DFT results

When the (110) facet of W-Mo-Cr compound W3MoCr2 [P4/mmm, #123] (8.6 Å slab) is calculated with PBEsol+DMFT, the electronic heat capacity coefficient γ is 16.158 mJ/(mol K²).
We ran PBEsol+DMFT on the Co-Ni compound Co2Ni3 [C2/m, #12] and found that its electronic heat capacity coefficient γ is 121.50 mJ/(mol K²).
When V4C3O [R-3m, #166] is calculated with PBEsol+DMFT, the electronic heat capacity coefficient γ is 11.440 mJ/(mol K²).
We ran PBEsol+DMFT on the Ta-Ru compound Ta15Ru [Pm-3m, #221] (under 10 GPa pressure) and found that its electronic heat capacity coefficient γ is 43.55 mJ/(mol K²).